Computed values

1. Sr5Bi2O2 (P4/mmm): perturbation theory (r²SCAN) ε_inf specified in the AMSET settings 7.4
2. RuTeSe (P2₁3, No. 198), temperature: 600, carriers: holes, doping: 19: r2SCAN meta-GGA ε_inf specified in the AMSET settings 16.7, AMSET input static dielectric constant ε0 21.9, effective polar phonon frequency in energy units 32 meV, longitudinal elastic constant supplied to AMSET 251 GPa
3. Ca3CdO4 (Cmmm): perturbation theory (r²SCAN) ε_inf specified in the AMSET settings 3.9
4. Pb₈S₁₁ (C2, No. 5), temperature: 300, bands: hse06, carriers: holes, doping: 19: perturbation theory (r²SCAN) ε_inf specified in the AMSET settings 11.6